Calculated properties

At the r²SCAN level, LuGa3 in Pm-3m shows an ω_p of 7.5 eV, an rms Fermi velocity √⟨v_F²⟩ of 0.96 ×10⁶ m/s, an Allen–Dynes logarithmically averaged phonon energy of 13 meV, a ħω̄_2 of 15 meV, a product λ⟨ω²⟩ of electron-phonon coupling strength and mean-square phonon energy of 140 meV² and a phonon energy at which the cumulative electron-phonon coupling λ(ω) reaches half its total of 13 meV.

At the r²SCAN+rVV10 level, a neutral Bi vacancy in SrBiS2F in P4/nmm (Bi-rich) shows an unrelaxed defect formation energy of 5.21 eV.

According to r²SCAN, Ti3V2As3 in No. 193 has a N(E_F) of 0.67 per eV per atom.

At the PBEsol+D3 level, SrZnGe2O6 in R-3 shows a heat of formation of -2.2 eV/atom.

According to r²SCAN, Zr4Ru2In5 in No. 10 has a σ_abs/V for a small spherical nanoparticle in water at λ = 400–700 nm of 13 μm²/μm³ and a σ_abs/V for a small spherical nanoparticle in water at λ = 700–1350 nm of 4.2 μm²/μm³.

At the r²SCAN with HSE06 band edges level, C replacing As in CuAl3As2Se2 in No. 115 (growth conditions most conducive to defect formation) shows a midgap formation energy of 1.17 eV.

According to r²SCAN with spin–orbit coupling, electrons in Ca4Ta6O19 in I23 has a peak relaxation-time-normalized power factor at 300 K of 3.3 ×10¹⁰ W/(m K² s), a peak relaxation-time-normalized power factor at 600 K of 8.9 ×10¹⁰ W/(m K² s) and a peak relaxation-time-normalized power factor at 900 K of 15 ×10¹⁰ W/(m K² s).

At the r²SCAN+U level, InCrF6 in No. 148 (temperature: 300 K) shows a cubic anharmonic force as a percentage of the harmonic force at classical thermal displacements of 19, a Γ_4ph as a percentage of Γ_total for heat-carrying phonons of 11 and a coherences' conductivity κ_C as a percentage of total lattice thermal conductivity of 5.

At the HSE level, the BaGa2O3S(010) surface in No. 44 (Ba2S2-terminated, with 2 O beneath, from the bulk band edges) shows a surface electron affinity of 1.8 eV.

According to rMS-RPBEl, Y2P in No. 129 has a mean atomic volume of 24 Å³ per atom.

According to r²SCAN, CeTh4O10 in No. 166 has a calculated band gap of 2.2 eV.

According to r²SCAN+rVV10, SrCaP2 in No. 189 has a calculated band gap of 0.7 eV.

At the r²SCAN level, BaRh2IrGa4 in No. 166 shows a V_zz(Ba) of -5.83 ×10²¹ V/m², a η_Q(Ba) of 0.00, an abs(C_Q) for Ba of 33.3 MHz, a highest pure quadrupole resonance frequency of barium of 16.6 MHz, a V_zz(Rh) of -1.27 ×10²¹ V/m² and a η_Q(Rh) of 0.00.

According to r²SCAN+rVV10, Sr3Ir2Sn2 in No. 57 has a shear modulus G of 32 GPa and an E of 82 GPa.

According to r²SCAN+rVV10, Nb4Mn8AlSn3 in No. 221 has a ρ_calc of 7.72 g cm⁻³, an energy relative to competing phases of 0 meV per atom, a cohesion energy of 4.48 eV/atom and an electronic DOS g(E_F) of 0.48 per eV per atom.

According to r²SCAN, Al3O3N in No. 62 (temperature: 600 K) has a phonon frequency below which 50% of the heat is carried for a grain size of 100 nm of 171 cm⁻¹ and a phonon frequency below which 90% of the heat is carried for a grain size of 100 nm of 413 cm⁻¹.

According to dielectric-dependent PBE0, GaN with an Al0.5Ba0.5O0.76N0.33 overlayer (remark: a learned potential made the glass) has a calculated electronic band gap of the insulating layer of 3.38 eV.

According to HSE06 with spin–orbit coupling, holes in RhSbS4 in No. 12 has a Seebeck coefficient at 600 K and a carrier concentration of 1e+18 cm⁻³ of 661 μV/K, a Seebeck coefficient at 600 K and a carrier concentration of 1e+19 cm⁻³ of 463 μV/K, a Seebeck coefficient at 600 K and a carrier concentration of 1e+20 cm⁻³ of 268 μV/K and a Seebeck coefficient at 600 K and a carrier concentration of 1e+21 cm⁻³ of 109 μV/K.

According to r²SCAN, La2NiPdSi4 in Amm2 has a ρλ figure of merit along the worst transport axis of 26.8 ×10⁻¹⁶ Ω m².

At the r²SCAN level, HfCuGaAl in Pmmm shows a heat of formation of -0.4 eV/atom.

Measurements on CdTe (F-43m) find a refractive index of 2.6 (at 10000 nm) and a refractive index of 2.67 (at 2000 nm). At the r²SCAN+rVV10 shifted to the HSE06 gap level, CdTe in P6422 shows an ordinary-ray index of refraction at a wavelength of 589 nm of 3.41 and a refractive index n in the crystallographic c direction at λ = 589 nm of 3.71.

At the r²SCAN level, MgRh3B in No. 194 shows an imaginary part of the dielectric constant due to interband transitions at 3 eV of 11 and an imaginary part of the dielectric constant due to interband transitions at 5 eV of 6.0.

At the r²SCAN+U+rVV10 level, Rb3Mn2I2Br5 in I4/mmm shows a ΔE to next VB (same spin) of 0.00 eV.

At the r²SCAN level, Na3Cu3P2S8 in No. 1 shows a mean atomic volume of 20 Å³ per atom.

According to r²SCAN+rVV10, Te2Se in No. 164 has a σ_abs/V for a small spherical nanoparticle in water at λ = 400–700 nm of 2.5 μm²/μm³ and a σ_abs/V for a small spherical nanoparticle in water at λ = 700–1350 nm of 0.54 μm²/μm³.

According to r²SCAN, CoGe13Si17P in P1 has a d_NN(Ge–Si) of 2.38 Å.

According to r²SCAN, Cu2ZnO4 in No. 88 has a heat of formation of -0.9 eV/atom.

When Fe3Pt (Pm-3m) is measured, the ordered moment is 2.7 μB (ordered fcc, for Fe). At the r²SCAN level, L12-ordered Fe3Pt shows a N(E) within ~0.4 eV of E_F of 0.873 states/eV per atom, a spin polarization P close to the Fermi level of -73.47 % and a largest atomic spin magnetic moment of 3.102 μB.

According to r²SCAN, intrinsic part, bands filled at 300 K, Pa2PbC in No. 194 has an unconventional spin Hall conductivity (r²SCAN, spin polarisation along the spin flow) of 88 ħ/e S/cm and a spin Hall conductivity (r2SCAN) of -224 ħ/e S/cm.

According to r²SCAN+rVV10, the WSe2/GeH vdW heterojunction has an interlayer adhesion energy of 10.00 meV/Å², a d_interlayer of 2.711 Å and an interface dipole energy of -0.006 eV.

At the r²SCAN+U+rVV10 level, Ni(UO2)2(AsO4)2·12H2O in P-1 shows a K_0 of 28 GPa.

According to r²SCAN with spin–orbit coupling, ScCrRh4Ga2 in No. 123 has a magnetocrystalline anisotropy constant of 0.14 MJ/m³ and a magnetic anisotropy energy (MAE) of 0.10 meV per magnetic atom.